Calculated properties

Within r²SCAN with HSE06 band edges, the Sn_Bi defect in chekhovichite (Bi2O11Te4) (Wyckoff position 4e at (0.14, 0.12, 0.08)) is found to have a zero-phonon energy for electron capture at a centre of charge 0 of 2.17 eV, a structural relaxation energy after a defect of charge 0 captures an electron of 1.25 eV, an average phonon energy for electron capture in charge state 0 of 46 meV, a configuration-coordinate crossing-point barrier for electron capture by the 0 charge state of 0.17 eV, a peak emission energy E_em for electron capture at charge 0 (if radiative) of 0.92 eV and a PL FWHM (300 K, electron capture, initial charge 0) of 0.67 eV. Ca3H2Pb (Cmcm) was studied in r²SCAN + spin-orbit coupling (remark: The undoped crystal's own electrons and holes change the coefficient by 10 μV/K or more up to 10¹⁸ per cm³ at 300 K, up to 10¹⁹ at 600 K and up to 10²⁰ at 900 K, and the second set's often at heavier doping and lower temperature too. Those values, of which some even have their sign reversed, hang on the gap, and on giving electrons and holes the same relaxation time. r2SCAN usually makes a gap too narrow. HSE06 gives these bands a gap of 0.26 eV), where its c-axis electrical conductivity per relaxation time σ/τ of the undoped material at 300 K equals 0.11 ×10¹⁸ per Ω m s, its c-axis electrical conductivity per relaxation time σ/τ of the undoped material at 600 K equals 1.2 ×10¹⁸ per Ω m s and its c-axis electrical conductivity per relaxation time σ/τ of the undoped material at 900 K equals 3.9 ×10¹⁸ per Ω m s. Holes in LaAg(CO3)2 (C2/c) was studied in r²SCAN + spin-orbit coupling (remark: The holes are so heavy that they may hop rather than move in bands, which the calculation assumes), where its thermoelectric power at 600 K and a carrier density of 1e+18 cm⁻³ equals 835 uV/K, its thermoelectric power at 600 K and a carrier density of 1e+19 cm⁻³ equals 637 uV/K, its thermoelectric power at 600 K and a carrier density of 1e+20 cm⁻³ equals 438 uV/K and its thermoelectric power at 600 K and a carrier density of 1e+21 cm⁻³ equals 235 uV/K. Valence-band holes in Ca3Ge5O14Zn (P321) was studied in r²SCAN + spin-orbit coupling (remark: The holes are so heavy that they may hop rather than move in bands, which the calculation assumes), where its thermoelectric power at 600 K and a carrier density of 1e+18 cm⁻³ equals 805 uV/K, its thermoelectric power at 600 K and a carrier density of 1e+19 cm⁻³ equals 607 uV/K, its thermoelectric power at 600 K and a carrier density of 1e+20 cm⁻³ equals 408 uV/K and its thermoelectric power at 600 K and a carrier density of 1e+21 cm⁻³ equals 205 uV/K. La2Mg4CoIr (Amm2) was studied in r²SCAN, where its worst-axis ρ_0λ equals 45.2 ×10⁻¹⁶ Ω m². Within HSE, a neutral Bi vacancy in SrInBi2 (P4/mmm) (32-atom cell) is found to have a DOS within ~0.4 eV of E_F of 0.411 states/eV per atom. cubic spinel CoFe2O4 was studied in Boltzmann equation in r²SCAN (remark: without scattering by electrons or spins), where its κ_L anisotropy (max/min) at 300 K from the r²SCAN phonon BTE equals 1.00, its 300 K lattice thermal conductivity (LTC) in the lowest-κ direction from r2SCAN Boltzmann transport calculations equals 14.85 W/(m·K) and its isotropic average of the lattice thermal conductivity at 300 K at the r2SCAN level equals 14.85 W/(m·K). When CoFe2O4 (Fd-3m) is measured, the thermal conductivity is 6.28 W/(m K) (inverse spinel, 298 K, approximate value). La3Sb2Se (P-3m1) was studied in r²SCAN+rVV10, where its ħω_p (intraband, unscreened) equals 3.14 eV, its minimum unscreened ħω_p over polarizations equals 2.73 eV, its lowest plasmon frequency equals 1.00 eV, its above-plasmon transparency window width equals 0.19 eV, its opaque-surface solar absorptance α_sol equals 64 % and its daylight transmission at 10 nm thickness equals 43 %. Within r²SCAN, Cu5InNi6 (P2/m) is found to have an average Bader charge of Ni of -0.09 e, an average Bader charge of Cu of 0.01 e and an average Bader charge of In of 0.51 e. Within r²SCAN, CaScNi2Si4 (Amm2) is found to have a worst-axis ρ_0λ of 25.8 ×10⁻¹⁶ Ω m². Within HSE06 + spin-orbit coupling, valence-band holes in Ag5O4PSe (P4/nmm) is found to have a peak relaxation-time-normalized power factor at 300 K of 16 ×10¹⁰ W/(m K² s), a peak relaxation-time-normalized power factor at 600 K of 48 ×10¹⁰ W/(m K² s) and a peak relaxation-time-normalized power factor at 900 K of 73 ×10¹⁰ W/(m K² s). BiGd2O2 (I4/mmm) was studied in r²SCAN, where its frequency-pressure slope of the highest phonon mode equals 6.3 cm-1/GPa, its Grüneisen parameter of the highest-frequency mode equals 0.88, its minimum of −∂ln ω_i/∂ln V over modes with ω_i ≥ 50 cm-1 equals 0.7 and its bulk modulus equals 71 GPa.